First-principles data

Task: estimate the r²SCAN result for intermetallic Fe₃NiAl₄ (space group #123).
Answer: real relative permittivity (n² − k²) at 633 nm -2.1 and ε″(633 nm) 21

Q: What does HSE06 give for B₂NbO₆Rb (space group #31)?
A: The calculated smallest valence-to-conduction band separation at the same k-point is 5.07 eV.

Task: estimate the r2SCAN+rVV10 result for Br₂CsHgI (space group #11).
Answer: absolute value of the nuclear quadrupole coupling constant of iodine 1165 MHz and highest ν_NQR(I) 349 MHz

Task: estimate the r2SCAN+rVV10 result for the 119Sn Mössbauer resonance in LaSnSb₃ (lanthanum tin antimonide) (space group #57).
Answer: tin isomer shift referenced to SnO₂ or CaSnO₃ 3.18 mm/s, Sn Mössbauer ΔE_Q 0.57 mm/s, EFG V_zz (Sn) -6.38 ×10²¹ V/m² and η_Q(Sn) 0.72

Q: What does r²SCAN give for ScZr3O (space group Pm-3m)?
A: The real relative permittivity (n² − k²) at 633 nm is 6.0 and the ε″(633 nm) is 34.

Q: What does the study of adsorption in HSE06+D4 (starting from r2SCAN's structures) give for the (001) surface of AgSb2As (space group P4mm)?
A: The H* adsorption energy ΔE_ads (hybrid DFT, HSE06+D4) is 0.40 eV.

Task: estimate the r2SCAN+rVV10 with HSE06 band edges result for the calcium self-interstitial in AsCa₃Cl₃ (space group #221) (at the chemical potential limit most favorable to the defect) (remark: further charges may be stable).
Answer: ΔE_f(q = +2) with the Fermi energy at the VBM -3.47 eV

Q: What does r2SCAN+rVV10 give for GeP₄Sr₄ (space group #218)?
A: The average electron effective mass is 1.20 m0.